Calculated properties

## Na3BN2 (space group P42/mnm)
GGA-PBE results
unit cell volume: 171.0 Å³
number of atoms in the cell: 12
volume per atom: 14.25 Å³

## Sb (space group Fm-3m)
SCAN results
unit cell volume (4 atoms): 106.4 Å³

## Zr3HfSe8 (space group Amm2)
r²SCAN results
conventional cell volume: 576.4 Å³
number of formula units Z: 2
volume per atom: 24.02 Å³

## TaLuO4 (space group P-4m2)
LAK results
volume of the conventional unit cell (6 atoms): 68.62 Å³

## Ru7Ta6 (space group R-3m)
GGA-PBEsol results
conventional cell volume (hexagonal axes): 605.8 Å³
number of atoms in the cell: 39

## NbZr2HfO8 (space group Pmm2)
GGA-PBEsol results
unit cell volume: 129.6 Å³
number of atoms in the cell: 12

## Al5Pt2Co2Rh (space group P4/mmm)
MACE-MPA-0 (machine-learned potential) results
volume of the conventional unit cell (Z = 1): 131.7 Å³

## SnPb4Se5 (space group I4/mmm)
LDA results
unit cell volume: 541.3 Å³
number of atoms in the cell: 20
volume per atom: 27.06 Å³

## Cd2Co21B6 (space group Fm-3m)
GGA-PBE results
volume of the conventional unit cell (Z = 4): 1187 Å³
volume per atom: 10.23 Å³

## TiIn2CaO6 (space group R3)
r²SCAN results
unit cell volume (hexagonal axes, 30 atoms): 373.5 Å³

## NaPF6 (space group R-3m)
HSE results
unit cell volume (hexagonal axes, 24 atoms): 294.7 Å³
volume per atom: 12.28 Å³

## GaPtSc2 (space group Fm-3m)
LDA results
unit cell volume (Z = 4): 276.1 Å³

## SnPtSe (space group Pca21)
r2SCAN+rVV10 results
conventional cell volume (Z = 4): 248.9 Å³
volume per atom: 20.74 Å³

## Ge4S5Se3 (space group Pm)
r2SCAN+D3(BJ) results
unit-cell volume: 251.4 Å³
number of formula units Z: 1
volume per atom: 20.95 Å³

## CeGd2In3 (space group P4/mmm)
PBEsol+U results
unit cell volume: 154.8 Å³
number of atoms in the cell: 6
volume per atom: 25.80 Å³

## FePd (space group R-3m)
r²SCAN results
volume of the conventional unit cell (hexagonal axes, Z = 3): 82.56 Å³
volume per atom: 13.76 Å³

## CS2 (space group P42/mnm)
LDA results
volume of the unit cell: 136.9 Å³
number of formula units Z: 2

## FeCoBa4N4 (space group P-1)
r²SCAN results
volume of the conventional unit cell: 438.0 Å³
number of formula units Z: 2

## ordered Rb0.5Li0.5AlSe2 (space group Cc)
HSEsol results
volume of the unit cell: 854.7 Å³
number of atoms in the cell: 32

## zinc-blende BP (space group F-43m)
BEEF-vdW results
conventional cell volume: 94.08 Å³
number of formula units Z: 4
volume per atom: 11.76 Å³

## RuMgO4 (space group P2/c)
r²SCAN results
unit cell volume: 128.6 Å³
number of formula units Z: 2

## 3R-TaSe2 (space group R3m)
PBE+D3(BJ) results
cell volume V (hexagonal axes): 191.2 Å³
number of formula units Z: 3
volume per atom: 21.24 Å³

## PbCsI3 (space group Cmcm)
GGA-PBEsol results
unit cell volume: 885.7 Å³
number of formula units Z: 4

## ordered Sr0.5Ca0.5VO3 (space group Pmc21)
r²SCAN results
conventional cell volume (20 atoms): 220.6 Å³
volume per atom: 11.03 Å³